Simulation summary

## Zn3In2Te6 (R3), (11-20) surface
r2SCAN+rVV10 results
surface energy σ: 0.45 J/m^2